First-principles data

At the r2SCAN level, Mn2CoPo3 (Cmc21) shows an E<sub>form</sub> of -0.03 eV per atom.

According to r2SCAN, double perovskite Sr<sub>2</sub>NdSbO<sub>6</sub> has an E<sub>form</sub> of -2.85 eV per atom.